Calculated properties

Q: What does PET-MAD, harmonic, at constant volume, on a structure that the potential relaxed and DFT didn't give for Ag2RhSiSe5 in P21/m?
A: The constant-volume heat capacity CV at 298 K (MLIP, harmonic approximation) is 209.7 J/(mol K).

Task: estimate the PET-MAD, harmonic, at constant volume, on a structure that the potential relaxed and DFT didn't result for LaMg3N3 (lanthanum magnesium nitride) in C2/m.
Answer: constant-volume heat capacity CV at 298 K (MLIP, harmonic approximation) 136.5 J/(mol K)

Task: estimate the PET-MAD, harmonic, at constant volume, on a structure that the potential relaxed and DFT didn't result for Mo3PN4 in R3m.
Answer: constant-volume heat capacity CV at 298 K (MLIP, harmonic approximation) 142.4 J/(mol K)

Q: What does PET-MAD, harmonic, at constant volume, on a structure that the potential relaxed and DFT didn't give for Zr2PtSb4 in P21/m?
A: The constant-volume heat capacity CV at 298 K (MLIP, harmonic approximation) is 168.7 J/(mol K).

Q: What does a learned potential, harmonic, at constant volume, without any electrons' part, on a structure that the potential relaxed and DFT didn't give for Fe3CrV4O16 (iron chromium vanadium oxide) in P2/m?
A: The constant-volume heat capacity CV at 298 K (MLIP, harmonic approximation) is 432 J/(mol K).

Q: What does a learned potential, harmonic, at constant volume, without any electrons' part, on a structure that the potential relaxed and DFT didn't give for Ga4N3 (gallium nitride) in C2/m?
A: The constant-volume heat capacity CV at 298 K (MLIP, harmonic approximation) is 137.2 J/(mol K).

Q: What does PET-OMat, harmonic, at constant volume, on a structure that the potential relaxed and DFT didn't give for Gd2Ni2O5 (gadolinium nickel oxide) in R32?
A: The constant-volume heat capacity CV at 298 K (MLIP, harmonic approximation) is 188.1 J/(mol K).

Task: estimate the PET-OMat, harmonic, at constant volume, on a structure that the potential relaxed and DFT didn't result for CrRuTe3 (chromium ruthenium telluride) in Pmn21.
Answer: constant-volume heat capacity CV at 298 K (MLIP, harmonic approximation) 119.5 J/(mol K)

Task: estimate the a learned potential, harmonic, at constant volume, without any electrons' part, on a structure that the potential relaxed and DFT didn't result for IrOs2Te6 (iridium osmium telluride) in Pnma (element: Te).
Answer: constant-volume heat capacity CV at 298 K (MLIP, harmonic approximation) 213.3 J/(mol K)

Q: What does PET-MAD, harmonic, at constant volume, on a structure that the potential relaxed and DFT didn't give for Cu5Si2 (copper silicide) in C2/m?
A: The constant-volume heat capacity CV at 298 K (MLIP, harmonic approximation) is 161.0 J/(mol K).

Task: estimate the a learned potential, harmonic, at constant volume, without any electrons' part, on a structure that the potential relaxed and DFT didn't result for SrCO3 in P63/m.
Answer: constant-volume heat capacity CV at 298 K (MLIP, harmonic approximation) 81.0 J/(mol K)
When SrCO3 (strontianite, Pnma) is measured, the heat capacity is 84.3 J/(mol K) (298.15 K).

Q: What does a learned potential, harmonic, at constant volume, without any electrons' part, on a structure that the potential relaxed and DFT didn't give for SiP2O7 in C2/c?
A: The constant-volume heat capacity CV at 298 K (MLIP, harmonic approximation) is 139 J/(mol K).

Task: estimate the PET-MAD, harmonic, at constant volume, on a structure that the potential relaxed and DFT didn't result for TiTaBi2 intermetallic in C2/m.
Answer: constant-volume heat capacity CV at 298 K (MLIP, harmonic approximation) 96.8 J/(mol K)

Q: What does PET-OMat, harmonic, at constant volume, on a structure that the potential relaxed and DFT didn't give for Mn2Ni3Si3 (manganese nickel silicide) in P21/m?
A: The constant-volume heat capacity CV at 298 K (MLIP, harmonic approximation) is 175.2 J/(mol K).

Task: estimate the a learned potential, harmonic, at constant volume, on a structure that the potential relaxed and DFT didn't result for Cs2Ca3I8 in C2/m.
Answer: constant-volume heat capacity CV at 298 K (MLIP, harmonic approximation) 317 J/(mol K)

Task: estimate the PET-OMat, harmonic, at constant volume, on a structure that the potential relaxed and DFT didn't result for Bi2RuO5 (bismuth ruthenium oxide) in Immm.
Answer: constant-volume heat capacity CV at 298 K (MLIP, harmonic approximation) 162.4 J/(mol K)

Task: estimate the PET-MAD, harmonic, at constant volume, on a structure that the potential relaxed and DFT didn't result for Ti2Si5 (titanium silicide) in P-4m2.
Answer: constant-volume heat capacity CV at 298 K (MLIP, harmonic approximation) 147.0 J/(mol K)

Task: estimate the a learned potential, harmonic, at constant volume, without any electrons' part, on a structure that the potential relaxed and DFT didn't result for ScV6Ge6 (scandium vanadium germanide) in P6/mmm.
Answer: constant-volume heat capacity CV at 298 K (MLIP, harmonic approximation) 294 J/(mol K)

Q: What does PET-OMat, harmonic, at constant volume, on a structure that the potential relaxed and DFT didn't give for CoHf2O5 (cobalt hafnium oxide) in Cmc21?
A: The constant-volume heat capacity CV at 298 K (MLIP, harmonic approximation) is 155.2 J/(mol K).

Task: estimate the PET-MAD, harmonic, at constant volume, on a structure that the potential relaxed and DFT didn't result for NbCuSiSb in Cmcm.
Answer: constant-volume heat capacity CV at 298 K (MLIP, harmonic approximation) 91.6 J/(mol K)

Task: estimate the PET-MAD, harmonic, at constant volume, on a structure that the potential relaxed and DFT didn't result for MoPNSe3 in C2/m.
Answer: constant-volume heat capacity CV at 298 K (MLIP, harmonic approximation) 124.8 J/(mol K)

Q: What does a learned potential, harmonic, at constant volume, without any electrons' part, on a structure that the potential relaxed and DFT didn't give for Ba3Ir2O9 in P63/mmc?
A: The constant-volume heat capacity CV at 298 K (MLIP, harmonic approximation) is 279 J/(mol K).

Task: estimate the PET-MAD, harmonic, at constant volume, on a structure that the potential relaxed and DFT didn't result for Ba2HfOS3 in C2/m.
Answer: constant-volume heat capacity CV at 298 K (MLIP, harmonic approximation) 159.6 J/(mol K)

Task: estimate the a learned potential, harmonic, at constant volume, on a structure that the potential relaxed and DFT didn't result for Na5Be2BF12 in I41/acd (element: Na).
Answer: constant-volume heat capacity CV at 298 K (MLIP, harmonic approximation) 382 J/(mol K)